{"formula": "CaBi₂O₄", "sg": "No. 12", "xc": "SevenNet-l3i5 (machine-learned potential)", "conventional cell volume (Z = 2) [Å³]": 251.7}
{"formula": "Cu2MnO4", "sg": "Fd-3m", "xc": "r²SCAN", "unit cell volume (56 atoms) [Å³]": 563.4}
{"formula": "PbB₂C₂", "sg": "No. 140", "xc": "optB88-vdW", "unit-cell volume (Z = 4) [Å³]": 248.3}
{"formula": "GeSCl₂", "sg": "No. 52", "xc": "r2SCAN+rVV10", "cell volume V [Å³]": 429.0, "number of formula units Z": 4}
{"formula": "Al7P2As5", "sg": "R3m", "xc": "GFN1-xTB (tight binding)", "unit cell volume (hexagonal axes) [Å³]": 904.8, "number of atoms in the cell": 42}
{"formula": "TiO2", "sg": "P6222", "xc": "Buckingham (force field)", "cell volume V [Å³]": 192.6, "number of atoms in the cell": 9}
{"formula": "InB₂N₂P", "sg": "No. 44", "xc": "GGA-PBEsol", "cell volume V (Z = 2) [Å³]": 197.3}
{"formula": "RbReCl₆", "sg": "No. 148", "xc": "r²SCAN", "unit cell volume (hexagonal axes, 24 atoms) [Å³]": 649.8}
{"formula": "La₄AlN₅", "sg": "No. 36", "xc": "r2SCAN+rVV10", "unit cell volume [Å³]": 688.8, "number of atoms in the cell": 40}
{"formula": "NiMnSe₂", "sg": "No. 51", "xc": "r2SCAN+rVV10", "volume of the conventional unit cell (Z = 2) [Å³]": 141.4}
{"formula": "TiCr₂AlC₂", "sg": "No. 194", "xc": "GGA-PBEsol", "volume of the conventional unit cell (12 atoms) [Å³]": 127.1, "volume per atom [Å³]": 10.59}
{"formula": "GaAl₇N₄As₄", "sg": "No. 160", "xc": "HSE", "cell volume (hexagonal axes, 48 atoms) [Å³]": 769.5}
{"formula": "K3Mn5Al2O14", "sg": "Cm", "xc": "r2SCAN+rVV10", "unit-cell volume [Å³]": 621.1, "number of formula units Z": 2, "volume per atom [Å³]": 12.94}
{"formula": "MnFeNi", "sg": "No. 156", "xc": "GGA-PBEsol", "unit cell volume (3 atoms) [Å³]": 30.80}
{"formula": "NiW₃", "sg": "No. 225", "xc": "EAM (force field)", "unit cell volume [Å³]": 241.6, "number of formula units Z": 4, "volume per atom [Å³]": 15.10}
{"formula": "ScTaZn₄", "sg": "No. 186", "xc": "HISS", "unit cell volume (12 atoms) [Å³]": 188.9}